Computed values

Task: estimate the r2SCAN+rVV10 result for Ag$_6$AuSn (space group #25).
Answer: unit cell volume 141.3 Å³, number of formula units Z 1 and volume per atom 17.66 Å³

Task: estimate the PBEsol result for CrMnP$_2$ (space group #58).
Answer: unit cell volume 94.43 Å³ and number of atoms in the cell 8

Task: estimate the PBEsol result for Mg$_2$PbSnTe$_4$ (space group #10).
Answer: unit cell volume 233.3 Å³, number of formula units Z 1 and volume per atom 29.16 Å³

Task: estimate the SevenNet-l3i5 (machine-learned potential) result for Ru3As10P2 (space group P-1).
Answer: unit cell volume 282.6 Å³ and number of formula units Z 1

Task: estimate the r2SCAN+rVV10 result for C$_{12}$H$_{14}$Br$_2$CdN$_2$ (space group #14).
Answer: unit cell volume 664.6 Å³ and number of atoms in the cell 62

Task: estimate the r2SCAN result for TlRuSbO6 (space group P312).
Answer: unit cell volume 113.7 Å³ and number of atoms in the cell 9

Q: What does SevenNet-0 (machine-learned potential) give for K$_2$PdF$_3$Br (space group #38)?
A: The unit cell volume (Z = 2) is 300.2 Å³.

Task: estimate the PBEsol result for BaSeBr (space group Immm).
Answer: unit cell volume 425.8 Å³, number of formula units Z 4 and volume per atom 35.48 Å³

Task: estimate the PBEsol result for La$_2$Cu$_3$Sn$_6$ (space group #107).
Answer: unit cell volume 509.5 Å³, number of formula units Z 2 and volume per atom 23.16 Å³

Task: estimate the r2SCAN result for GaAlO$_3$ (space group #155).
Answer: unit cell volume (hexagonal axes, 30 atoms) 272.9 Å³

Task: estimate the r2SCAN result for Y$_4$AgGe$_2$Si$_3$ (space group #166).
Answer: unit cell volume (hexagonal axes, Z = 6) 1327 Å³

Task: estimate the r2SCAN+D3(BJ) result for MgSnO$_2$ (space group #11).
Answer: unit cell volume 124.4 Å³ and number of formula units Z 2